According to r2SCAN+U, CuO2Rh (#166) has a cell volume (hexagonal axes) of 124.1 Å³, a number of formula units Z of 3 and a volume per atom of 10.34 Å³.
According to SevenNet-l3i5+D3(BJ) (machine-learned potential), Br3Cl3Cs2PbSn (#6) has a volume of the conventional unit cell (Z = 1) of 365.0 Å³.
According to GGA-PBEsol, FePd (#221) (remark: not the ground state) has a unit cell volume of 27.19 Å³ and a number of atoms in the cell of 2.
At the r2SCAN+U level, CoF6Sr (#148) shows a conventional cell volume (hexagonal axes) of 329.0 Å³ and a number of atoms in the cell of 24.